Calculated properties

When the (0 0 1) facet of Sr₃Al₂O₆ (I4/mmm) is calculated with DD-RSH-CAM, as a correction to r²SCAN+rVV10, the surface IP (DD-RSH-CAM) is 5.51 eV and the surface electron affinity χ calculated with DD-RSH-CAM is 0.17 eV.